DFT results

At the r2SCANh level, TiVO4 (space group C222_1) shows a volume of the conventional unit cell of 266.6 Å³ and a number of atoms in the cell of 24.

At the DFT (PBEsol) level, LuScGa2O6 (space group P-3m1) shows a conventional cell volume (Z = 1) of 113.5 Å³.

According to revPBE+D3, rutile-type ruthenium dioxide has a conventional cell volume of 63.06 Å³ and a number of atoms in the cell of 6.

According to r2SCAN meta-GGA, Pb3CdS4 (space group I4/mmm) has a unit cell volume (Z = 4) of 805.0 Å³ and a volume per atom of 25.16 Å³.

At the r2SCAN meta-GGA level, Ti5Ge3 (space group P6_3/mcm) shows a conventional cell volume of 258.1 Å³ and a number of formula units Z of 2.

According to DFT (PBE), MgNi2P (space group Pnma) has a volume of the conventional unit cell of 204.8 Å³ and a number of atoms in the cell of 16.

According to DFT (PBE), CoNiSi4 (space group C2/m) has a volume of the conventional unit cell of 311.6 Å³, a number of atoms in the cell of 24 and a volume per atom of 12.98 Å³.

According to r2SCAN meta-GGA, YTiRuAg (space group P4mm) has a cell volume V of 74.58 Å³ and a number of atoms in the cell of 4.

According to r2SCAN+rVV10, VPS3 (space group R-3) has a volume of the conventional unit cell (hexagonal axes) of 576.3 Å³, a number of atoms in the cell of 30 and a volume per atom of 19.21 Å³.

According to DFT (PBE), Ge7Si (space group P3m1) has a volume of the unit cell of 187.6 Å³ and a number of formula units Z of 1.

According to SevenNet-0+D3(BJ) (machine-learned potential), BaAgI2Br (space group C2) has a unit cell volume of 755.3 Å³ and a number of atoms in the cell of 20.

According to r2SCAN meta-GGA, Ca2Ti2SnO8 (space group C2/m) has a unit cell volume (26 atoms) of 337.4 Å³ and a volume per atom of 12.98 Å³.

According to PET-OMat-S (machine-learned potential), Rh2Cu3Ni3Pd4 (space group I4/mmm) has a unit cell volume (Z = 2) of 317.2 Å³.

At the DFT (PBEsol) level, ordered ZnSe0.5Te0.5 (space group P3m1) shows a volume of the conventional unit cell of 401.5 Å³ and a number of atoms in the cell of 16.

At the r2SCAN meta-GGA level, TaMo8 (space group I4/mmm) shows a cell volume V of 286.6 Å³ and a number of atoms in the cell of 18.

According to DFT (PBEsol), Lu2AlGaO6 (space group R3) has a unit cell volume (hexagonal axes) of 316.5 Å³, a number of formula units Z of 3 and a volume per atom of 10.55 Å³.

At the DFT (PBEsol) level, PdNi3S4 (space group P-43m) shows a unit-cell volume of 124.1 Å³ and a number of atoms in the cell of 8.

According to r2SCAN meta-GGA, antifluorite potassium hexabromoosmate has a conventional cell volume (Z = 4) of 1107 Å³.

According to SevenNet-l3i5+D3(BJ) (machine-learned potential), NaLiSbNbO6 (space group R3) has a volume of the conventional unit cell (hexagonal axes) of 339.3 Å³, a number of atoms in the cell of 30 and a volume per atom of 11.31 Å³.

At the PET-MAD-S 1.6 (machine-learned potential) level, GaSb (gallium antimonide) (space group P4/mmm) (remark: doubtful: it relaxed to a cell whose proportions differ from the given one's by over 8%) shows a volume of the unit cell (Z = 1) of 47.17 Å³ and a volume per atom of 23.59 Å³.

At the HSE06 hybrid DFT level, Y2(CN2)3 (yttrium carbodiimide) (space group C2/m) shows a unit cell volume of 280.5 Å³, a number of formula units Z of 2 and a volume per atom of 12.75 Å³.

According to r2SCAN meta-GGA, Sr2ScPt4Sn3 (space group P-4m2) has a volume of the unit cell (Z = 1) of 230.9 Å³.

According to r2SCAN+D3(BJ), BaCuAuF6 (space group C2) has a cell volume V (Z = 2) of 279.9 Å³.

According to MACE-MPA-0+D3(BJ) (machine-learned potential), hexagonal lanthanum oxide has a unit cell volume (Z = 1) of 80.51 Å³.